formula  space group  functional  result
TaFeIrPt  Pmmm  r2SCAN meta-GGA  frequency of the uppermost Ta NQR line 55.4 MHz; principal EFG component Vzz at the Fe site 4.34 ×10²¹ V/m²; asymmetry parameter η of the Fe EFG tensor 0.39
Cs2RbAlH6  Fm-3m  r2SCAN meta-GGA  frequency of the uppermost H NQR line 0.032 MHz
quadruple perovskite CaCu3Mn4O12  Im-3, no. 204  r²SCAN+U  frequency of the uppermost O NQR line 1.66 MHz